Simulation summary

LaCoGa2Ge in I4mm, no. 107 by r2SCAN -> unit-cell volume 187.9 Å³, number of atoms in the cell 10